{"compound": "Cd2Hg3ZnS6 (cadmium mercury zinc sulfide)", "space_group": "P3m1", "system": "As incorporated on the S sublattice (As(S)) (site 5 of 6), substitution level 1/24", "method": "DFT (PBEsol)", "remark": "doubtful: the moment doesn't fit the electron count, so bands are partly filled on this k-mesh", "total magnetic moment per cell [μ_B]": 0.556, "maximum local spin moment [μ_B]": 0.150}
{"compound": "FrSbO3", "space_group": "R-3", "system": "N incorporated on the O sublattice (N(O)), substitution level 1/18", "method": "DFT (PBEsol)", "total magnetic moment per cell [μ_B]": 1, "maximum local spin moment [μ_B]": 0.730}
{"compound": "wurtzite beryllium monoxide", "system": "H incorporated on the O sublattice (H(O)), substitution level 1/36", "method": "DFT (PBEsol)", "total magnetic moment per cell [μ_B]": 1, "maximum local spin moment [μ_B]": 0.075}
{"compound": "anhydrous calcium sulfate (CaSO4)", "space_group": "I4_1/a", "system": "neutral S-site vacancy (V(S)), 24-site supercell", "method": "DFT-LDA", "total magnetic moment per cell [μ_B]": 2, "maximum local spin moment [μ_B]": 0.464}
{"compound": "hexagonal YGaO3", "space_group": "P6_3cm", "system": "Hg incorporated on the Ga sublattice (Hg(Ga)), substitution level 1/6", "method": "DFT-LDA", "total magnetic moment per cell [μ_B]": 1, "maximum local spin moment [μ_B]": 0.167}
{"compound": "ferric fluoride (FeF3)", "space_group": "I4_1/amd", "system": "Mg incorporated on the Fe sublattice (Mg(Fe)), substitution level 1/8", "method": "DFT (PBEsol)", "remark": "doubtful: the moment doesn't fit the electron count, so bands are partly filled on this k-mesh", "total magnetic moment per cell [μ_B]": 4.667, "maximum local spin moment [μ_B]": 3.947}
{"compound": "lithium niobite (LiNbO2)", "system": "Re incorporated on the Nb sublattice (Re(Nb)), substitution level 1/8", "method": "LDA+U", "remark": "doubtful: the moment doesn't fit the electron count, so bands are partly filled on this k-mesh", "total magnetic moment per cell [μ_B]": 0.606, "maximum local spin moment [μ_B]": 0.202}
{"compound": "tantalum tetratelluride (TaTe4)", "space_group": "C2/c", "system": "Co incorporated on the Ta sublattice (Co(Ta)), substitution level 1/6", "method": "DFT-LDA", "remark": "doubtful: the moment doesn't fit the electron count, so bands are partly filled on this k-mesh", "total magnetic moment per cell [μ_B]": 2.855, "maximum local spin moment [μ_B]": 1.665}